First-principles data

formula	space group	case	functional	result
tetragonal Ba2AuZn3In4	P-4m2, No. 115	-	r²SCAN	hyperbolic spectral bandwidth Δ(ħω) 0.00 eV; absorptive part ε_2 of the interband dielectric function averaged from 800 to 2500 nm 28
monoclinic CsTlZn2Cl6	C2/c, No. 15	-	r2SCAN+rVV10	volume per atom 31.2 A^3/atom
monoclinic Zn2NiSeO6	C2/c, No. 15	at 600 K	r2SCAN+U	50% quantile of the κ_L-weighted phonon frequency distribution 57 cm⁻¹; 90% quantile of the κ_L-weighted phonon frequency distribution 125 cm⁻¹
monoclinic Cu2(HF)2(HF2)F2	C2/c, No. 15	-	r2SCAN+U	magnetic moment per atom 0.09 μB per atom
orthorhombic MgPt2	Cmcm, No. 63	-	r²SCAN	hyperbolic spectral bandwidth Δ(ħω) 0.00 eV; absorptive part ε_2 of the interband dielectric function averaged from 800 to 2500 nm 41
orthorhombic SrBi2Se4	Cmcm, No. 63	-	r2SCAN+rVV10	per-atom electron population of the occupied Bi(6s) states 2.0; band center ε_6s − E_VBM of occupied Bi states -10.18 eV; per-atom electron population of the occupied Bi(6p) states 2.3; per-atom electron population of the occupied Se(4p) states 4.8; band center ε_4p − E_VBM of occupied Se states -1.92 eV
CsZnScSe3	Cmcm	-	r2SCAN+rVV10	V_zz(Cs) 7.49 ×10²¹ V/m²; asymmetry parameter of the electric field gradient at Cs 0.40; Cs NQCC (absolute value) 0.622 MHz; highest NQR transition frequency for Cs 0.131 MHz; V_zz(Zn) -2.87 ×10²¹ V/m²; asymmetry parameter of the electric field gradient at Zn 0.24
L12 ZrIr3	Pm-3m, No. 221	(111) surface	r²SCAN	surface energy per unit area 2.59 J m⁻²